Computed values

When tetragonal Pt3ZnAl5 intermetallic (space group I-4m2, #119) is calculated with r²SCAN+rVV10, from the optical spectrum, the plasma energy of the free electrons is 7.23 eV. When PdRhO2 (space group R-3m) is calculated with r²SCAN+rVV10, from the optical spectrum, the plasma energy of the free electrons is 3.44 eV. When LiMgPd2Sb2 (space group I-42d) is calculated with r²SCAN, from the optical spectrum, the plasma energy of the free electrons is 6.29 eV. We ran PBEsol, from the optical spectrum on LiMgGe (space group Pmmn) (wavelength: 250, thickness: 10) and found that its plasma energy of the free electrons is 5.44 eV. We ran PBEsol, from the optical spectrum on cubic molybdenum silicide (MoSi) (space group Pm-3m, #221) (wavelength: 633, thickness: 10) and found that its plasma energy of the free electrons is 7.97 eV. We ran r²SCAN, from the optical spectrum on tetragonal HgCd2 intermetallic (space group I4/mmm, #139) (wavelength: 886, thickness: 10) and found that its plasma energy of the free electrons is 8.01 eV.